Computed values

Within r2SCAN, Mg$_{3}$RhSr (space group P2$_{1}$/m) is found to have a ΔH$_{f}$ of -0.21 eV per atom.

NASICON-type NaO$_{12}$P$_{3}$Sn$_{2}$ (space group R$\bar{3}$c) was studied in r2SCAN, where its pressure derivative of the band gap equals 89.0 meV/GPa, its calculated ∂E$_{g}$/∂(ln V) equals -9.93 eV, its calculated direct band gap deformation potential ∂E$_{g}$,dir/∂ln V equals -9.93 eV and its bulk modulus under hydrostatic loading equals 112 GPa.